Simulation summary

optB86b-vdW predicts that Se substituting for O (Se_O) in Ba2LaTaO6 (space group R-3, no. 148) (1/18 substitution) has a theoretical maximum gap around the Fermi energy of 2.625 eV and a theoretical ε(lowest unoccupied) − ε(highest occupied) of 2.625 eV.
r²SCAN+U gives a random alloy of GdTi0.75Mn0.25O3 (space group Pnma) an average magnitude of the local Gd spin moment (atomic spheres) of 6.83 μ_B, an average magnitude of the local Ti spin moment (atomic spheres) of 0.46 μ_B and an average magnitude of the local Mn spin moment (atomic spheres) of 4.10 μ_B.
r²SCAN+rVV10 shifted to the HSE06 gap gives Sr3In2As4 (space group C2/c, no. 15) a refractive index at 589 nm at 33° to the c axis of 3.53, a refractive index at 589 nm in a direction 32° from the a axis of 3.80 and a refractive index nb at 589 nm of 3.81.
PET-OMat-S (machine-learned potential) gives YPt3Ga4 (space group P4/mmm, no. 123) a lowest zone-centre optic mode frequency (negative when imaginary) of 52.89 1/cm.